DFT results

Task: estimate the r2SCAN, harmonic, at constant volume result for monoclinic Ni₃PdGe₄ in P2₁/m, #11.
Answer: harmonic heat capacity at 298 K by r2SCAN 187.2 J/(mol K)

Task: estimate the r2SCAN+rVV10, harmonic, at constant volume result for tetragonal ZrOTe in P4/nmm, #129.
Answer: harmonic heat capacity at 298 K by r2SCAN 64.8 J/(mol K)

Q: What does r2SCAN, harmonic, at constant volume give for rhombohedral TaNb₂AuC₂S in R3m, #160?
A: The harmonic heat capacity at 298 K by r2SCAN is 140.7 J/(mol K).

Task: estimate the r2SCAN+rVV10, harmonic, at constant volume result for orthorhombic In₅As₃Se₃ in Pmm2, #25.
Answer: harmonic heat capacity at 298 K by r2SCAN 262 J/(mol K)

Task: estimate the r2SCAN, harmonic, at constant volume result for rhombohedral LaFe₆Pt₂InSb₂₄ in R3̄, #148 (element: In).
Answer: harmonic heat capacity at 298 K by r2SCAN 806 J/(mol K)

Q: What does r2SCAN+rVV10, harmonic, at constant volume give for monoclinic Rb₂In₂As₂O in C2/m, #12?
A: The harmonic heat capacity at 298 K by r2SCAN is 165.2 J/(mol K).

Task: estimate the r2SCAN, harmonic, at constant volume result for Li2TaNbO4 in P-6m2.
Answer: harmonic heat capacity at 298 K by r2SCAN 148.8 J/(mol K)

Task: estimate the r2SCAN+rVV10, harmonic, at constant volume result for monoclinic ZrSnF₆ in P2/c, #13 (element: Sn).
Answer: harmonic heat capacity at 298 K by r2SCAN 171.2 J/(mol K)

Task: estimate the r2SCAN, harmonic, at constant volume result for orthorhombic Li₂₁Pd₁₆H₂₁ in Pmmm, #47.
Answer: harmonic heat capacity at 298 K by r2SCAN 969 J/(mol K)

Q: What does r2SCAN, harmonic, at constant volume give for trigonal MnBe₂As₂ in P3̄m1, #164?
A: The harmonic heat capacity at 298 K by r2SCAN is 107.5 J/(mol K).

Task: estimate the r2SCAN, harmonic, at constant volume result for tetragonal W₂AlB₂ in P4/mbm, #127.
Answer: harmonic heat capacity at 298 K by r2SCAN 95.0 J/(mol K)